Calculated properties

Task: estimate the r2SCAN+U result for K3FeTe2O9 [P-3m1].
Answer: ΔE_hull 71 meV/atom, density of states at the Fermi energy 0.03 per eV per atom, bare electronic specific heat coefficient γ 1.1 mJ/(mol K²), ρ 5.17 g/cm^3 and formation energy with SOC -1.522 eV per atom

Task: estimate the r2SCAN meta-GGA result for LaAg2Zn3 [Cmcm].
Answer: ΔE_hull 59 meV/atom, cohesive energy 2.58 eV per atom, density of states at the Fermi energy 0.54 per eV per atom, bare electronic specific heat coefficient γ 7.68 mJ/(mol K²) and ρ 7.76 g/cm^3

Q: What does r2SCAN meta-GGA give for Zr2Ti3Si4 [P2_1/c]?
A: The ΔE_hull is 0.0 meV/atom, the cohesive energy is 5.86 eV per atom, the density of states at the Fermi energy is 0.56 per eV per atom, the bare electronic specific heat coefficient γ is 11.88 mJ/(mol K²) and the ρ is 4.99 g/cm^3.

Q: What does r2SCAN meta-GGA give for D019 Mg3Al?
A: The ΔE_hull is 19 meV/atom, the cohesive energy is 2.17 eV per atom, the density of states at the Fermi energy is 0.47 per eV per atom, the bare electronic specific heat coefficient γ is 4.44 mJ/(mol K²) and the ρ is 2.01 g/cm^3.